Simulation summary

IrPtGe6S2 [P-1], Mössbauer hyperfine parameters of 193Ir by r²SCAN -> isomer shift against Ir metal (Ir) 0.07 mm/s
Ca2Sc2Si2O [I4/mmm], T/K = 300 by r²SCAN (remark: metallic, and in good metals electrons carry most of the heat; the lattice part leaves out scattering by electrons, so may be too high) -> lattice thermal conductivity within one 100 nm grain (a) 6.6 W/(m K), lattice thermal conductivity within one 100 nm grain (b) 6.6 W/(m K), lattice thermal conductivity within one 100 nm grain (c) 2.3 W/(m K)
TaRhGe [Pnma] by r²SCAN -> electrons per atom (filled shells, Ta 5d) 4.0, band centre from the Fermi level (filled shells, Ta 5d) -2.75 eV, electrons per atom (filled shells, Rh 4d) 8.3, band centre from the Fermi level (filled shells, Rh 4d) -3.25 eV, electrons per atom (filled shells, Ge 4s) 1.3, band centre from the Fermi level (filled shells, Ge 4s) -10.17 eV
Al2PuAmO6 [Cm] by r²SCAN -> site moments (Pu) 4.40 μB, site moments (Am) 5.67 μB
orthorhombic yttrium monoaluminate, oxygen self-interstitial (O_i) by r2SCAN with HSE06 band edges (remark: further charges may be stable) -> unpaired electrons (charge +1) 1, unpaired electrons (charge 0) 0.00, unpaired electrons (charge -2) 0.00
Ba2HfOS3 [Immm] by r²SCAN -> bulk modulus 75 GPa
V3Mo2 [R-3m], (11-20) surface, 8.5 Å film by WC -> work function 4.67 eV
C13H8AgF3N2O3S2 [P-1] by r2SCAN+rVV10 -> energy above hull 294 meV/atom, cohesive energy 5.02 eV/atom, density 2.19 g/cm³
Ba2FeSe3 [Pnma] by r2SCAN+rVV10 -> volume 29.4 Å³ per atom
P4_2/nmc ZrO2 (001)/Im-3m Mo (100) junction by r2SCAN+rVV10 (remark: this method missed its lab check) -> static permittivity of the film's bulk crystal along the normal 18.1, electronic permittivity of the film's bulk crystal along the normal 4.73
Ti2TaRe3 [P3m1] by MACE-MPA-0 (machine-learned potential) -> lowest optical phonon at the zone centre (negative if imaginary) 122.1 cm⁻¹
La4CuIn [C2/c] by r²SCAN -> reflectance (450 nm) 62 %, reflectance (550 nm) 66 %, reflectance (633 nm) 65 %, reflectance (650 nm) 65 %
Hf9Mo4As [P6_3/mmc] by r²SCAN -> nearest neighbours (Mo–Mo) 2.71 Å, nearest neighbours (Hf–As) 2.72 Å, nearest neighbours (Hf–Mo) 2.85 Å
Ca3Mo2O7 [Cc], at 600 K by r2SCAN+U -> lattice thermal conductivity (a) 2.6 W/(m K), lattice thermal conductivity (b) 2.9 W/(m K), lattice thermal conductivity (c) 3.1 W/(m K)
Pb7PtAl16Se16S16 [C2] by HSEsol -> energy above competing phases 42 meV/atom
LaTe2 (lanthanum ditelluride) [P4/nmm], electron carriers by r2SCAN + SOC (remark: The undoped crystal's own electrons and holes change the coefficient by 10 μV/K or more up to 10²¹ per cm³ at 300 K, up to 10²¹ at 600 K and up to 10²¹ at 900 K, and the second set's often at heavier doping and lower temperature too. Those values, of which some even have their sign reversed, hang on the overlap, and on giving electrons and holes the same relaxation time. r2SCAN can close a real gap) -> Seebeck coefficient at 900 K (doping 1e+18 per cm³) 3 μV/K, Seebeck coefficient at 900 K (doping 1e+19 per cm³) 3 μV/K, Seebeck coefficient at 900 K (doping 1e+20 per cm³) 3 μV/K, Seebeck coefficient at 900 K (doping 1e+21 per cm³) 5 μV/K
BaMg2AgGe [I4mm], neutral germanium-on-silver antisite defect (Ge_Ag), 25-atom supercell, referenced to the pure elements by vdW-DF-cx (remark: doubtful: it includes the strain energy of another functional's geometry) -> formation energy -0.83 eV
P42/mnm MoO2(101) on F-43m AlSb(110) by r2SCAN+rVV10 (remark: this method failed a lab check: work of separation) -> work of separation 1.15 J/m²
Mg3TaO4 [Cmmm] by r²SCAN -> density of states within about 0.4 eV of the Fermi level 0.302 states/eV per atom
KAg2SbS4 [I-42m] by HSE06 + SOC -> undoped carriers of each sign (600 K) 7.7e+13 per cm³, undoped carriers of each sign (900 K) 1e+16 per cm³
BaMn2As2 [I4/mmm] by r²SCAN -> Curie Weiss temperature -2410 K, fastest magnon speed 37 km/s
tetragonal strontium titanium oxide, diffusion of interstitial zinc, doubly positive by r²SCAN -> migration barrier (in all three dimensions) 0.73 eV
Ta3Ge [P42/n] by r²SCAN -> elastic constant (C16) -2.0 GPa
CdPuO2(TeO3)2 [C2/m] by r2SCAN+rVV10 -> energy above hull 97 meV/atom, cohesive energy 4.46 eV/atom, density 6.69 g/cm³, formation energy with spin-orbit coupling -1.742 eV/atom
alpha-PbO2-type germanium oxide, oxygen monovacancy (V_O), at the defect's most favorable μ limit by r2SCAN with HSE06 band edges (remark: further charges may be stable) -> formation energy with Fermi level at valence band top (charge +2) -3.35 eV, formation energy with Fermi level at valence band top (charge +1) -0.53 eV, formation energy with Fermi level at valence band top (charge 0) 2.23 eV
YMgPd [P-62m] by r²SCAN -> states at the Fermi level per eV per atom of its element (Y 4d) 1.41, states at the Fermi level per eV per atom of its element (Pd 4d) 0.15
P6_3/mmc BN (0001)/R-3m Ca2PI (10-14) interface, coincidence cell 2 by r2SCAN+rVV10 with HSE06 band edges -> valence offset (film less substrate) -2.53 eV, conduction offset (film less substrate) 0.664 eV
HfNb3O6 [R-3], T/K = 300 by r²SCAN -> frequency below which heat is carried (50%) 49 cm-1, frequency below which heat is carried (90%) 102 cm-1
Pnma NdRhO3 (001)/I-42d ZnSnP2 (110) junction by r2SCAN+rVV10 -> work of separation 1.96 J/m², shortest distance across 2.04 Å, interface dipole -0.79 eV
ScCu [Cmcm] by r²SCAN -> quadrupole coupling size (Cu) 23.5 MHz, highest NQR line (Cu) 13.3 MHz
SrMgBiH [P4/nmm] by r2SCAN shifted to the HSE06 gap + SOC -> refractive index at 589 nm (across c) 3.95, refractive index at 589 nm (along c) 3.85
Co2Te [Cmcm] by r2SCAN+rVV10 -> states at Fermi level with spin-orbit coupling 0.63 per eV per atom